Computed values

| Compound | Symmetry | Theory | Interband ε2 (3 eV) | Interband ε2 (5 eV) |
|---|---|---|---|---|
| BiAgPd$_5$ | P4/mmm | DFT (r2SCAN) | 11 | 4.9 |
| Ga$_5$PtLa$_2$ | Cmcm | DFT (r2SCAN) | 18 | 7.1 |